Calculated properties

1. bismuth sulfide [R3̄m, No. 166], at 300 K: r2SCAN+rVV10 median velocity of phonons carrying heat along the best-conducting direction 1.4 km s⁻¹, median lifetime of heat-carrying phonons along the direction of highest thermal conductivity 14 ps
2. In₂CaSe₄ [Cccm, No. 66], at 300 K: r2SCAN+rVV10 median velocity of phonons carrying heat along the worst-conducting direction 1.5 km s⁻¹, median phonon scattering time for heat-carrying modes in the direction of poorest heat conduction 10 ps
3. W₃CrS₈ [P6̄m2, No. 187], at 300 K: r2SCAN+rVV10 median velocity of phonons carrying heat along the best-conducting direction 2.7 km s⁻¹, median lifetime of heat-carrying phonons along the direction of highest thermal conductivity 61 ps
4. La2MnAgAs2O2 [P-4m2], at 300 K: r2SCAN meta-GGA median velocity of phonons carrying heat along the best-conducting direction 1.7 km s⁻¹, median lifetime of heat-carrying phonons along the direction of highest thermal conductivity 5.3 ps
5. salesite basic copper iodate, at 300 K: r2SCAN+rVV10 median velocity of phonons carrying heat along the worst-conducting direction 1.3 km s⁻¹, median phonon scattering time for heat-carrying modes in the direction of poorest heat conduction 13 ps
6. silica [I4̄2d, No. 122], at 600 K: r2SCAN meta-GGA median heat-carrier speed 5.2 km s⁻¹
7. ordered GeTe₀.₅S₀.₅ [P2₁/m, No. 11], at 300 K: r2SCAN meta-GGA median velocity of phonons carrying heat along the best-conducting direction 1.3 km s⁻¹, median lifetime of heat-carrying phonons along the direction of highest thermal conductivity 3.1 ps
8. Ba2Cu2Cd2S5 [C2/m], at 300 K: r2SCAN meta-GGA median velocity of phonons carrying heat along the best-conducting direction 1.4 km s⁻¹, median lifetime of heat-carrying phonons along the direction of highest thermal conductivity 6.2 ps
9. W₂CrTe₂Se₄ [Pc, No. 7], at 300 K: r2SCAN+rVV10 median velocity of phonons carrying heat along the best-conducting direction 2.1 km s⁻¹, median lifetime of heat-carrying phonons along the direction of highest thermal conductivity 40 ps
10. CdTbCsSe₃ [Cmcm, No. 63], at 300 K: r2SCAN+rVV10 median velocity of phonons carrying heat along the best-conducting direction 1.2 km s⁻¹, median lifetime of heat-carrying phonons along the direction of highest thermal conductivity 9.3 ps
11. bartelkeite (PbFeGe₃O₇(OH)₂·H₂O), at 300 K: r2SCAN+U median heat-carrier speed 2.4 km s⁻¹
12. MnB₂O₄ [C2/c, No. 15], at 300 K: r2SCAN+U median velocity of phonons carrying heat along the best-conducting direction 3.6 km s⁻¹, median lifetime of heat-carrying phonons along the direction of highest thermal conductivity 4.0 ps
13. AgCuPO4 [P21/c], at 300 K: r2SCAN meta-GGA median velocity of phonons carrying heat along the best-conducting direction 1.4 km s⁻¹, median lifetime of heat-carrying phonons along the direction of highest thermal conductivity 3.7 ps
14. Sr₂Sb₂O₅ [Pnma, No. 62], at 600 K: r2SCAN meta-GGA median velocity of phonons carrying heat along the best-conducting direction 1.9 km s⁻¹, median lifetime of heat-carrying phonons along the direction of highest thermal conductivity 7.0 ps
15. YKO₂ [R3̄m, No. 166], at 600 K: r2SCAN meta-GGA median velocity of phonons carrying heat along the best-conducting direction 2.6 km s⁻¹, median lifetime of heat-carrying phonons along the direction of highest thermal conductivity 2.2 ps
16. Cu₃Sr₂O₄Cl₂ [I4/mmm, No. 139], at 600 K: r2SCAN meta-GGA median velocity of phonons carrying heat along the best-conducting direction 2.3 km s⁻¹, median lifetime of heat-carrying phonons along the direction of highest thermal conductivity 2.4 ps